Simulation summary

Task: estimate the r²SCAN result for SrPdCd2 in Cmcm.
Answer: volume of the conventional unit cell (Z = 4) 385.0 Å³

Q: What does optB88-vdW give for hcp Nb in P63/mmc?
A: The unit-cell volume is 37.63 Å³ and the number of atoms in the cell is 2.

Q: What does r2SCAN+rVV10 give for RbGeO in I4/mmm?
A: The unit cell volume is 309.3 Å³ and the number of formula units Z is 4.

Task: estimate the HSE06 result for Ti5In in P2/m.
Answer: unit cell volume (6 atoms) 106.5 Å³

Q: What does r²SCAN give for NaTiSi2O6 in C2/c?
A: The volume of the conventional unit cell (40 atoms) is 438.4 Å³.

Q: What does MACE-MPA-0 (machine-learned potential) give for Pd in R-3m?
A: The conventional cell volume (hexagonal axes) is 140.3 Å³ and the number of atoms in the cell is 9.

Q: What does GGA-PBE give for Na2Cu2Si4O11 in P-1?
A: The volume of the unit cell is 275.1 Å³ and the number of formula units Z is 1.

Task: estimate the r2SCAN+rVV10 result for HgIn in P4/mmm.
Answer: conventional cell volume (Z = 1) 49.16 Å³

Q: What does r²SCAN give for YSc2Ru5Si in R-3m?
A: The volume of the conventional unit cell (hexagonal axes) is 886.7 Å³, the number of formula units Z is 6 and the volume per atom is 16.42 Å³.

Q: What does AM05 give for ZnHfN2 in R-3m?
A: The unit cell volume (hexagonal axes) is 162.6 Å³ and the number of formula units Z is 3.

Q: What does r²SCAN give for YFe3RhAs12 in P21/m?
A: The volume of the unit cell (34 atoms) is 578.3 Å³.

Q: What does r²SCAN give for Zn2NHF2 in Cc?
A: The conventional cell volume is 313.4 Å³ and the number of atoms in the cell is 24.

Q: What does r²SCAN give for bcc Sb?
A: The volume of the unit cell is 53.71 Å³, the number of atoms in the cell is 2 and the volume per atom is 26.86 Å³.

Q: What does r2SCANh give for CuPS3 in C2221?
A: The unit cell volume (Z = 4) is 397.8 Å³ and the volume per atom is 19.89 Å³.

Task: estimate the r²SCAN result for Ti2Be2Ge in Cmmm.
Answer: volume of the conventional unit cell (10 atoms) 127.0 Å³ and volume per atom 12.70 Å³

Q: What does r²SCAN give for Ba3Sr4O7 in Immm?
A: The cell volume V (28 atoms) is 531.4 Å³.

Task: estimate the r²SCAN result for Cu6Zn6Ge in I4/mmm.
Answer: volume of the unit cell 333.6 Å³ and number of atoms in the cell 26

Task: estimate the r²SCAN result for LaAg4Al3 in R-3m.
Answer: unit cell volume (hexagonal axes, Z = 3) 471.8 Å³

Q: What does r2SCAN+rVV10 give for WTe2 in P-6m2?
A: The volume of the unit cell is 84.87 Å³ and the number of formula units Z is 1.

Q: What does r²SCAN give for ScPtZn in Pnma?
A: The cell volume is 206.5 Å³ and the number of atoms in the cell is 12.

Task: estimate the HSE06 result for TiRhAg2 in I4/mmm.
Answer: cell volume V (8 atoms) 125.1 Å³

Task: estimate the LDA result for InGa2NSb2 in Cm.
Answer: unit-cell volume (Z = 2) 270.8 Å³

Task: estimate the SevenNet-0 (machine-learned potential) result for FeCoF4 in Cmmm.
Answer: unit cell volume 150.4 Å³ and number of formula units Z 2

Q: What does r2SCAN+rVV10 give for YGaF6 in R-3?
A: The cell volume (hexagonal axes, Z = 3) is 327.4 Å³ and the volume per atom is 13.64 Å³.

Task: estimate the GGA-PBEsol result for MnFe14Si in Cmmm.
Answer: unit cell volume (Z = 2) 344.4 Å³

Q: What does r²SCAN give for Nb6Cr in C2/m?
A: The cell volume is 238.9 Å³, the number of formula units Z is 2 and the volume per atom is 17.07 Å³.

Q: What does r2SCAN+U give for CsMnGaF7 in C2?
A: The cell volume V (80 atoms) is 1193 Å³.

Task: estimate the r²SCAN result for allabogdanite (Fe2P) in Pnma.
Answer: unit cell volume 133.2 Å³ and number of formula units Z 4

Q: What does r²SCAN give for NaSc3Hf2N6 in P-3m1?
A: The cell volume V (Z = 1) is 143.6 Å³ and the volume per atom is 11.97 Å³.

Q: What does GGA-PBEsol give for LaScO3 in R3c?
A: The volume of the conventional unit cell (hexagonal axes, 30 atoms) is 394.5 Å³.

Q: What does LDA give for isoferroplatinum (FePt3) (remark: not the ground state)?
A: The unit cell volume (Z = 1) is 56.01 Å³ and the volume per atom is 14.00 Å³.

Task: estimate the SG4 result for Hg3S2Se in I-4m2.
Answer: cell volume 319.5 Å³ and number of formula units Z 2